Compound & Symmetry & System & Theory & Remark & Result \\
\hline
beta-Ga2O3 & C2/m & C on O's site next to Mg on Ga's site & HSE06 hybrid DFT & C_O–Mg_Ga(+5) has rearranged away from the named sites; C_O–Mg_Ga(+5) may not be converged; the host may rearrange around C_O–Mg_Ga(+3); the host may rearrange around C_O–Mg_Ga(+5) & transition level (3+/5+) above Ev 2.11 eV; transition level (3+/5+) below Ec 2.08 eV \\
amorphous O-Nb (28.6 at.% Nb, balance O) & - & Cu interstitial, ⟨…⟩ over sites & r2SCAN meta-GGA & the same calculation in HSE06 failed its lab check; a learned potential made the glass & triple donor level (2+/3+) above Ev 0.66 eV; double donor level (+/2+) above Ev 1.79 eV; donor level (0/+) above Ev 3.07 eV; acceptor level (-/0) above Ev 3.15 eV; transition level (-/+) above Ev 3.12 eV \\
α-GaF₃ & - & substitutional Sn impurity at the Ga site & HSE06 hybrid DFT & - & donor level (0/+) above Ev 6.48 eV; donor level (0/+) below Ec 1.27 eV; acceptor level (-/0) above Ev 6.55 eV; acceptor level (-/0) below Ec 1.20 eV \\
Cu6As4S9 & P1 & Cu on As's site, site 1a at 0.26 0.75 1.0 & DD-RSH-CAM & further charges may be stable & double acceptor level (2-/-) above Ev 0.91 eV; double acceptor level (2-/-) below Ec 0.37 eV \\